DFT results

brownmillerite Sr2ScGaO5, Ga vacancy, optimal growth conditions for forming the defect / r2SCAN with HSE06 band edges (remark: further charges may be stable) / E_f(q = -3, E_F = E_VBM) 8.46 eV
InAlP (50% In)/GaPSb (31.25% Sb), pseudomorphic on GaAs(001) / HSE06 + SOC / electron barrier from In0.5Al0.5P into GaP0.6875Sb0.3125 0.176 eV / hole barrier from In0.5Al0.5P into GaP0.6875Sb0.3125 -0.920 eV / computed band gap of In0.5Al0.5P 2.199 eV / computed band gap of GaP0.6875Sb0.3125 1.456 eV